Computed values

C14H14CdN4S2 [P21/c] by r2SCAN+rVV10 -> average Bader volume of Cd 15.3 Å³, average Bader volume of C 11.4 Å³, average Bader volume of N 16.7 Å³, average Bader volume of H 6.2 Å³, average Bader volume of S 29.9 Å³
CoRu34O2 [P-3m1] by r2SCAN -> bulk elastic modulus 334 GPa
orthorhombic Zn₃Zr₅ [Cmmm] by r2SCAN -> small-sphere absorption in water over the 400–700 nm range 16 μm²/μm³, small-sphere absorption in water over the 700–1350 nm range 4.2 μm²/μm³
monoclinic C₇H₁₂O₂ [P2₁] by r2SCAN+rVV10 -> stiffness matrix element C44 4.8 GPa, stiffness matrix element C55 7.1 GPa, stiffness matrix element C66 4.2 GPa, stiffness matrix element C15 1.2 GPa, stiffness matrix element C25 -1.7 GPa, stiffness matrix element C35 0.4 GPa